DFT results

When Ba2PbTiO6 (space group Fm-3m, No. 225) is calculated with DFT-PBE, the volume of the conventional unit cell (Z = 4) is 582.5 Å³.
We ran r2SCAN+rVV10 on Bi4Te3Se3 (space group R3m) and found that its conventional cell volume (hexagonal axes, 30 atoms) is 959.4 Å³.
When gray tin (tin) is calculated with DFT-PBEsol, the unit-cell volume (8 atoms) is 277.5 Å³.
We ran r2SCAN+rVV10 on Cu2Pt3S4 (space group P2_1/c, No. 14) and found that its unit cell volume (Z = 2) is 301.5 Å³.
We ran hybrid DFT (HSE06) on Cs3Bi3S3Te2Se (space group Cm, No. 8) and found that its unit cell volume (Z = 2) is 830.2 Å³.
When SnSc2Te4 (space group R-3m, No. 166) is calculated with rVV10, the conventional cell volume (hexagonal axes) is 665.8 Å³, the number of formula units Z is 3 and the volume per atom is 31.70 Å³.
We ran MACE-MPA-0 (machine-learned potential) on AlC (space group P6_3/mmc, No. 194) and found that its volume of the conventional unit cell is 45.07 Å³ and its number of atoms in the cell is 4.
When BaCd2P2 (space group P-3m1, No. 164) is calculated with vdW-DF-cx, the unit cell volume is 125.7 Å³ and the number of atoms in the cell is 5.